Computed values

Formula & Symmetry & Theory & g(E_F) [per eV per atom] \\
\hline
orthorhombic YMg14Ni & Amm2, #38 & DFT-r2SCAN & 0.43 \\
orthorhombic Zr2NiP & Amm2, #38 & DFT-r2SCAN & 0.68 \\